CaPdAl6 (P4/mmm) by DFT-r2SCAN => conventional cell volume (8 atoms) 154.4 Å³
Zn₂Au₈ScHf (P1̄) by HSE12s => conventional cell volume 211.1 Å³, number of formula units Z 1
Co₂PdIrSi₂ (P4mm) by DFT-PBEsol => conventional cell volume (6 atoms) 73.24 Å³
Sn₂TiO₆ (P3̄1m) by rigid-ion Morse (force field) => conventional cell volume (9 atoms) 101.8 Å³, volume per atom 11.31 Å³